{"compound": "trigonal Na2MnF6", "space_group": "P-31m, No. 162", "method": "r²SCAN+U+rVV10", "remark": "the magnetic order is undecided", "net moment [μB/atom]": 0.3}